Calculated properties

Compound & Symmetry & Case & Theory & Remark & Result \\
\hline
sodium rhodium zirconium oxide NaRhZrO$_4$ & Imma & Na vacancy defect & r2SCAN with HSE06 band edges & further charges may be stable & transition level above valence band (0/-1) 0.47 eV; transition level below conduction band (0/-1) 2.61 eV \\
calcium titanium oxide Ca$_2$TiO$_4$ & Pnma & N-on-O substitution, Wyckoff 4c, x = 0.05, y = 0.25, z = 0.72 & r2SCAN with HSE06 band edges & further charges may be stable & transition level above valence band (0/-1) 2.62 eV; transition level below conduction band (0/-1) 3.21 eV \\
BiSnBS$_4$ & P2$_1$ & Zr-on-Bi substitution & HSE & - & transition level above valence band (+1/0) 1.45 eV; transition level below conduction band (+1/0) 0.61 eV; transition level above valence band (0/-1) 1.66 eV; transition level below conduction band (0/-1) 0.39 eV; transition level above valence band (-1/-2) 1.93 eV; transition level below conduction band (-1/-2) 0.12 eV \\
copper indium tungsten oxide CuInW$_2$O$_8$ & C2/c & Mg-on-Cu substitution & r2SCAN with HSE06 band edges & further charges may be stable & transition level above valence band (+1/0) 1.61 eV; transition level below conduction band (+1/0) 0.07 eV \\
ThNI & P4/nmm & interstitial Th & DD-RSH-CAM & - & transition level above valence band (+4/+3) 1.18 eV; transition level below conduction band (+4/+3) 3.11 eV; transition level above valence band (+3/+1) 2.27 eV; transition level below conduction band (+3/+1) 2.02 eV \\
strontium magnesium tungsten oxide Sr$_2$MgWO$_6$ & I4/m & Nd-on-Sr substitution & HSE & further charges may be stable; 4f levels left out & transition level above valence band (+1/0) 3.95 eV; transition level below conduction band (+1/0) 0.50 eV \\
Na$_3$AsS$_3$ & P2$_1$3 & F-on-S substitution & r2SCAN with HSE06 band edges & - & transition level above valence band (+1/0) 1.40 eV; transition level below conduction band (+1/0) 2.04 eV; transition level above valence band (0/-1) 2.30 eV; transition level below conduction band (0/-1) 1.13 eV \\
bixbyite In2O3 & Ia-3 & Zn on In's site next to a vacancy of In & r²SCAN & the host may rearrange around Zn_In–v_In(0) & transition level above valence band (0/-1) 0.95 eV \\
ordered AgAlSe$_{0.5}$S$_{1.5}$ & C2 & H in an interstitial position & r2SCAN with HSE06 band edges & - & transition level above valence band (+1/-1) 1.81 eV; transition level below conduction band (+1/-1) 1.11 eV \\
Cu2HgSnTe2Se2 & C2 & Li on Hg's site & HSE & - & transition level above valence band (0/-1) 0.04 eV; transition level below conduction band (0/-1) 0.33 eV \\
bismuth oxide Bi$_2$O$_3$ & P2$_1$/c & O vacancy defect, 4e (0.22, 0.56, 0.57) & r2SCAN with HSE06 band edges & - & transition level above valence band (+2/0) 2.11 eV; transition level below conduction band (+2/0) 1.23 eV; transition level above valence band (0/-2) 2.54 eV; transition level below conduction band (0/-2) 0.79 eV \\
BiSnSbO6 & P-31c & Sn on Bi's site & r2SCAN with HSE06 band edges & further charges may be stable & transition level above valence band (+1/-1) 2.00 eV; transition level below conduction band (+1/-1) 1.44 eV \\
ZrSiO$_4$ & I4$_1$/amd & Si on the Zr site & HSE & - & transition level above valence band (0/-1) 4.99 eV; transition level below conduction band (0/-1) 1.46 eV; transition level above valence band (-1/-2) 5.22 eV; transition level below conduction band (-1/-2) 1.22 eV \\
Hf2N2S & P-3m1 & O on N's site & r2SCAN with HSE06 band edges & further charges may be stable & transition level above valence band (+1/0) 1.75 eV; transition level below conduction band (+1/0) 0.01 eV \\
sulvanite Cu$_3$NbS$_4$ & P$\bar{4}$3m & Cu vacancy defect & r2SCAN with HSE06 band edges & - & transition level above valence band (0/-1) 0.18 eV; transition level below conduction band (0/-1) 2.44 eV \\
wurtzite ZnO & - & complex formed by a Zn vacancy defect and a F-on-O substitution & PBE0 & - & transition level above valence band (+1/0) 0.73 eV; transition level above valence band (0/-1) 1.13 eV \\
monoclinic HfO$_2$ & - & complex formed by a Ba-on-Hf substitution and a Ba-on-Hf substitution & r²SCAN & Ba_Hf–Ba_Hf(-2) has rearranged away from the named sites & transition level above valence band (0/-2) 1.01 eV; transition level above valence band (-2/-4) 1.28 eV \\
BaCuSeF & P4/nmm & Ba on the Cu site & r2SCAN with HSE06 band edges & further charges may be stable & transition level above valence band (+1/-1) 2.16 eV; transition level below conduction band (+1/-1) 0.38 eV \\
barium copper scandium sulfide BaCuScS$_3$ & Cmcm & La-on-Ba substitution & HSE & - & transition level above valence band (+1/0) 1.74 eV; transition level below conduction band (+1/0) 0.03 eV \\
zinc indium gallium oxide ZnInGaO$_4$ & R3m & K-on-In substitution & HSE & further charges may be stable & transition level above valence band (-1/-2) 0.99 eV; transition level below conduction band (-1/-2) 2.03 eV \\
tetragonal BiOCl & - & C-on-O substitution & r2SCAN+rVV10 with HSE06 band edges & further charges may be stable & transition level above valence band (+4/+3) 1.44 eV; transition level below conduction band (+4/+3) 2.14 eV; transition level above valence band (+3/+2) 1.92 eV; transition level below conduction band (+3/+2) 1.66 eV; transition level above valence band (+2/-2) 2.18 eV; transition level below conduction band (+2/-2) 1.40 eV \\
Cu2CdGeSeS3 & Cm & F on S's site, site 2a at 0.89 0 0.75 & HSE & - & transition level above valence band (+1/-1) 1.00 eV; transition level below conduction band (+1/-1) 0.41 eV \\
calcium fluoride CaF$_2$ & Fm$\bar{3}$m & complex formed by H in an interstitial position and a La-on-Ca substitution & HSE & the host may rearrange around La_Ca–H_i(-1) & transition level above valence band (0/-1) 8.90 eV; transition level below conduction band (0/-1) 0.55 eV \\
Cu2MgSiTe4 & I-42m & Zn on Cu's site & r2SCAN+rVV10 with HSE06 band edges & further charges may be stable & transition level above valence band (+1/0) 1.52 eV; transition level below conduction band (+1/0) 0.04 eV \\